Simulation summary

According to r²SCAN with HSE06's shift, amorphous Bi₂O₃-Al₂O₃-Nb₂O₅ (34 mol% Al₂O₃ and 8 mol% Nb₂O₅, balance Bi₂O₃) (remark: a learned potential made the glass) has a calculated Tauc gap of 3.572 eV and a refractive index at 633 nm of 2.197.
At the r²SCAN level, monoclinic Ta₂CrTiMn₂ (C2/m) (remark: doubtful) shows a magnetic moment of 0.31 μB per atom.
At the r²SCAN+rVV10 level, Im-3m Na(100) on Pm-3m BaZrO3(100) shows a shortest distance across of 2.68 Å and an interface dipole of 0.747 eV.
According to r²SCAN, cubic TaNbMoCr (F-43m) has an electrons per atom (filled shells, Ta 5d) of 3.9, a band centre from the Fermi level (filled shells, Ta 5d) of -2.10 eV, an electrons per atom (filled shells, Nb 4d) of 4.2, a band centre from the Fermi level (filled shells, Nb 4d) of -2.14 eV, an electrons per atom (filled shells, Mo 4d) of 5.4 and a band centre from the Fermi level (filled shells, Mo 4d) of -2.08 eV.
According to r²SCAN+rVV10, triclinic C₃H₅F₆FeN₄O₃P (P-1) has an energy above hull of 424 meV/atom, a cohesive energy of 4.31 eV/atom and a density of 2.17 g/cm³.
According to r²SCAN+rVV10, orthorhombic Tl₂AgPbBr₅ (Cmc2₁) has a field gradient Vzz (Ag) of 8.51 ×10²¹ V/m², a field gradient's asymmetry (Ag) of 0.39, a field gradient Vzz (Pb) of 3.92 ×10²¹ V/m² and a field gradient's asymmetry (Pb) of 0.20.
At the r²SCAN level, tetragonal Y₅RhSe₄ (I4/mmm) shows a bulk modulus of 80 GPa.
At the r²SCAN+U level, triclinic Li₆CuB₄O₁₀ (P1) shows an energy above hull of 38 meV/atom and a density of 2.64 g/cm³.
According to r²SCAN+rVV10, rhombohedral HgZnSeS (R3m) has a bulk modulus of 65 GPa.
According to r²SCAN, Zn substituting for Al (site 6 of 7) in GaAl7P3As5 (Pm) (1 in 14) has a substitution energy of 1.48 eV.
At the r²SCAN level, orthorhombic Na₂ZnH₄ (Pnma) shows a nearest neighbours (Zn–H) of 1.61 Å and a nearest neighbours (Na–H) of 2.20 Å.
At the r²SCAN level, the (Sr(Hf)–Ta(Hf)) defect complex in HfZrO₄ (HZO) (Pc) (ordered mixed crystal) (remark: the host may rearrange around Sr_Hf–Ta_Hf(+2); the host may rearrange around Sr_Hf(+1)) shows a binding energy (positive if they attract) (Sr_Hf(+1) + Ta_Hf(+1) → Sr_Hf–Ta_Hf(+2)) of 0.13 eV.